First-principles data

Formula	Space group	Method	Result
In2GaAlSb4	Cm, #8	PBE+D3	volume of the conventional unit cell 524.1 Å³; number of formula units Z 2; volume per atom 32.75 Å³
Ca3Zn2Ga2	Pbcm, #57	DFT-r2SCAN	volume of the conventional unit cell (Z = 4) 655.5 Å³
Na2VO3	Cmc21	DFT-PBEsol	volume of the conventional unit cell (24 atoms) 334.1 Å³
rock-salt TiN	-	LAK	volume of the conventional unit cell (8 atoms) 78.08 Å³; volume per atom 9.759 Å³
Rb2CdSnO4	I-4, #82	DFT-r2SCAN	volume of the conventional unit cell (16 atoms) 311.5 Å³; volume per atom 19.47 Å³
SrSb2O4	C2/m, #12	r2SCAN+rVV10	volume of the conventional unit cell (28 atoms) 503.7 Å³
LaYInGa	P4mm, #99	DFT-PBEsol	volume of the conventional unit cell 102.2 Å³; number of formula units Z 1
Ti4InGa	C2/m	DFT-PBEsol	volume of the conventional unit cell 200.9 Å³; number of atoms in the cell 12; volume per atom 16.74 Å³